AgFePdF$_{6}$ (silver iron palladium fluoride) (No. 149) by r2SCAN+U (remark: the magnetic order is undecided) -> net magnetic moment 0.00 μB/formula unit
Mn-Ir compound Mn$_{2}$Ir (No. 123) by r2SCAN meta-GGA -> magnetic moment 0.00 μB per formula unit
Mn$_{3}$PdO$_{8}$ (manganese palladium oxide) (No. 166) by r2SCAN+U+rVV10 -> total magnetic moment per formula unit 9.0 μB
F$_{12}$H$_{6}$Tc (No. 148) by r2SCAN+rVV10 -> total spin moment 1.00 μB/formula unit